First-principles data

r²SCAN+rVV10 predicts that C17H12Cl4N2O4 (space group P-1) has a calculated band gap of 3.85 eV.
DFT (LDA) predicts that TiRuPdGa (space group I-4m2) has a calculated band gap of 0.00 eV.
hybrid DFT (HSE06) predicts that NbNpO6Rb2 (space group Fm-3m, cubic) has a calculated band gap of 2.53 eV.
DFT (r2SCAN) predicts that Al3Ga2Mg3Pd (space group P-62m, hexagonal) has a calculated band gap of 0.00 eV.
HSEsol gives BiMn2Se (space group C2/m, monoclinic) a calculated band gap of 0.00 eV.
PBEsol+SOC predicts that ordered ZrIn0.5Al0.5 (space group Cmmm, orthorhombic) has a calculated band gap of 0.00 eV.
DFT (r2SCAN) predicts that Ag4Ba3CaF4Se2Te2 (space group I4mm, tetragonal) (+0.8% biaxial strain in the (001) plane) has a calculated band gap of 1.50 eV.
rVV10 gives ZrReS4 (space group C2/m) (remark: doubtful: the cells may differ in a second way, such as a distortion that only some of them made, so their differences needn't come from the stated change) a calculated band gap of 0.00 eV.
hybrid DFT (HSE06) predicts that Mn6O12Rb (space group P-1, triclinic) has a calculated band gap of 1.48 eV.
hybrid DFT (HSE06) predicts that CrF3O4Ta (space group Cc, monoclinic) has a calculated band gap of 4.01 eV.
hybrid DFT (HSE06) gives Br6FrRe (space group C2/c, monoclinic) a calculated band gap of 0.41 eV.
hybrid DFT (HSE06) predicts that K4N6O12Ru (space group R-3, rhombohedral) has a calculated band gap of 4.05 eV.
AM05 predicts that TaVSn2 (space group I4mm) (at 3 GPa) has a calculated band gap of 0.00 eV.
hybrid DFT (HSE06) predicts that MoPd4 (space group R-3m) has a calculated band gap of 0.00 eV.
r²SCAN+rVV10 gives C12H14N2O2S (space group P21) a calculated band gap of 3.83 eV.
DFT (r2SCAN) predicts that Ga4NiPdY2 (space group Amm2, orthorhombic) has a calculated band gap of 0.00 eV.